* L21 YAg$_{2}$In(100) surface, terminated by a half layer of Ag over YIn: r2SCAN meta-GGA surface energy 1.20 J/m2
* orthorhombic LaCuO$_{3}$(010) surface (No. 40), film 12.7 angstroms in thickness: MACE-MPA-0 (machine-learned potential) surface energy 0.95 J/m2
* RuNi5Al6 (Cmmm), (010) surface, 6.1 Å film: DFT-LDA (remark: doubtful: it includes the strain energy of another functional's geometry) surface energy 2.15 J/m2
* orthorhombic Nb$_{3}$V$_{5}$(001) surface (No. 65): r2SCAN meta-GGA surface energy 2.07 J/m2
* orthorhombic MoNi$_{3}$(001) surface (No. 59), film 8.8 angstroms in thickness: AM05 (remark: doubtful: it includes the strain energy of another functional's geometry) surface energy 3.30 J/m2
* monoclinic Ti$_{4}$MoBi(110) surface (No. 12), film 12.9 angstroms in thickness: r2SCAN+SOC (remark: doubtful: it includes the strain energy of another functional's geometry) surface energy 1.61 J/m2
* monoclinic Ca$_{3}$PtZn$_{3}$(100) surface (No. 12), terminated by Ca over Zn: r2SCAN meta-GGA surface energy 0.77 J/m2
* TaMoC2 (P63/mmc), (20-23) surface: r2SCAN meta-GGA surface energy 2.69 J/m2
* cubic MgFe$_{2}$O$_{4}$(311) surface (No. 227): r2SCAN+U (remark: may be polar) surface energy 1.52 J/m2
* tetragonal CoSb$_{2}$O$_{6}$(001) surface (No. 136), terminated by a half layer of CoO$_{2}$ over SbO$_{2}$: r2SCAN+U surface energy 1.69 J/m2
* hexagonal Zr$_{2}$Fe$_{3}$Ge(10$\bar{1}$0) surface (No. 194), terminated by a half layer of Ge over 2 Fe: r2SCAN meta-GGA surface energy 2.22 J/m2
* triclinic CuV$_{2}$O$_{6}$(010) surface (No. 2): r2SCAN meta-GGA surface energy 0.54 J/m2